Task: estimate the r²SCAN result for triclinic ScAsO₄·H₂O (space group P1̄).
Answer: field gradient Vzz (Sc) 1.26 ×10²¹ V/m², field gradient's asymmetry (Sc) 0.24, quadrupole coupling size (Sc) 6.70 MHz, highest NQR line (Sc) 1.43 MHz, field gradient Vzz (As) 2.92 ×10²¹ V/m² and field gradient's asymmetry (As) 0.62

Task: estimate the a dielectric-dependent hybrid with spin–orbit coupling result for LaAl0.75Y0.25O3/PbSnO3 on NdScO3(001).
Answer: hole barrier from the first layer into the second -0.569 eV, calculated first layer's gap 6.335 eV and calculated second layer's gap 3.064 eV

Q: What does r2SCAN+rVV10 give for Ca2YScTe4 (space group P2/m)?
A: The wavelength (dip in reflectance) is 640 nm and the reflectance (dip in reflectance) is 12 %.

Q: What does r2SCAN+rVV10 give for amorphous Ge42Se30S28 (remark: a learned potential made the glass; its conductivities tend to be high)?
A: The Cahill-Pohl minimum thermal conductivity at 300 K is 0.37 W/(m K), the Cahill-Pohl minimum thermal conductivity at high temperature is 0.38 W/(m K), the longitudinal speed of sound is 2.87 km/s and the transverse speed of sound is 1.60 km/s.